Computed values

compound  space group  theory  remark  result
tolbachite (copper(II) chloride)  -  LDA  other calculations of this phase find no net moment  net moment m per formula unit 0.99 μB
GdScBr6  C2, No. 5  r²SCAN+rVV10  -  net moment 7.00 μB/formula unit
K2NiF4-type Sr2CoO4  -  r²SCAN  the magnetic order is undecided  net moment 2.02 μB/formula unit
MnCd2ZnO4  P3m1, No. 156  PW91  another spin order may be lower  magnetic moment 4.82 μB/formula unit